Task: estimate the r²SCAN result for K₄P₂S₆·4H₂O in P2₁/c, monoclinic.
Answer: E_hull 7 meV atom⁻¹, cohesive energy per atom 3.50 eV/atom and ρ_calc 1.98 g/cm³

Task: estimate the r²SCAN+rVV10 result for CuTe2I in P21/c.
Answer: Pugh ratio (K/G) 1.79, longitudinal sound velocity 2.48 km/s, shear wave velocity 1.40 km/s, average speed of sound 1.56 km/s, Debye temperature 147 K and minimum lattice thermal conductivity κ_min 0.30 W/m-K

Task: estimate the r²SCAN+rVV10 result for Fm-3m Ni(111) on P63/mcm Ti5Si3(0001).
Answer: work of separation per unit area 4.46 J/m², closest atomic contact across the interface 2.20 Å and contact potential difference (CPD) 0.514 eV

Task: estimate the MS-B86bl result for ZrNi₄Sn in F-43m, cubic (lattice fixed to that of ZrNi₄Zn).
Answer: density of states within about 0.2 eV of the Fermi energy 0.778 states/eV per atom

Task: estimate the DD-r²SCANH with spin-orbit coupling result for cubic BaSnO3 in Pm-3m.
Answer: difference between the lowest direct and fundamental band gaps (E_dir − Eg) in DD-r2SCANH 0.38 eV

Task: estimate the HSE result for BaAg₂Si₂ in I4/mmm, tetragonal (biaxial ε∥ = +2%, (110) plane).
Answer: minimum optical phonon frequency ω_min at the Γ point (imaginary modes negative) 65.37 cm^-1

Q: What does r²SCAN+rVV10 give for SrZrSe₃ in Pnma, orthorhombic (evaluated at temperature T = 300 K)?
A: The median heat-carrier speed in the least thermally conductive direction is 1.5 km/s and the median lifetime of heat-carrying phonons along the direction of lowest thermal conductivity is 7.1 ps.

Task: estimate the WC result for CsCl-type PdIn (biaxial ε∥ = -1%, (111) plane).
Answer: volume per atom 17 A^3/atom